We ran DFT (PBEsol) on tetragonal Co1 N1 Zn3 (P4/mmm, no. 123) (ε_[001] = -1%, uniaxial) (remark: without LO-TO splitting) and found that its highest zone-center phonon frequency is 794 cm-1. When triclinic Al2 Cu2 S1 Se3 (P1, no. 1) is calculated with PET-OMat-S+D3(BJ) (machine-learned potential) (remark: without LO-TO splitting), the highest zone-center phonon frequency is 427 cm-1. When Mg2V2O7 (P-1) is calculated with r2SCAN meta-GGA (remark: without LO-TO splitting), the highest zone-center phonon frequency is 1039 cm-1. When rhombohedral O6 Pb2 Pt1 Zn1 (R3, no. 146) is calculated with PET-OMat-S (machine-learned potential) (remark: without LO-TO splitting), the highest zone-center phonon frequency is 565 cm-1.